{"formula": "antiperovskite SnCa3O", "sg": "Pm-3m", "case": "+1.5% (111) biaxial strain, out-of-plane dimension fixed", "xc": "vdW-DF2", "lowest optical phonon at the zone centre (negative if imaginary) [cm⁻¹]": 94.74}